## Pd6NiBi (P4/mmm), +1% uniaxial strain along [001]
PBEsol+DMFT results
γ: 28.088 mJ/(mol K²)

## Ti$_2$Co$_3$IrPt$_2$ (C2/m)
PBEsol+DMFT results
γ: 26.864 mJ/(mol K²)

## Ta$_2$NbGe$_2$ (P4/mbm)
PBEsol+DMFT results
γ: 7.805 mJ/(mol K²)

## HfRh$_3$ (R-3m)
PBEsol+DMFT results
γ: 8.776 mJ/(mol K²)
lab value: HfRh3 (Cu3Au type, Pm-3m): Sommerfeld coefficient = 10.16 mJ/(mol K²) (annealed 3 h at 1700 °C, low-temperature specific heat)